| Crystal | Symmetry | System | Functional | Result |
|---|---|---|---|---|
| P63/mmc VP(10-10) on Pn-3m Cu2O(110) | - | - | r2SCAN+rVV10 | shortest distance across 1.66 Å; interface dipole 0.61 eV |
| ScAgSe2 | P212121 | (001) surface, 13.1 Å film | DFT-HSE06 | calculated smallest direct gap 1.872 eV |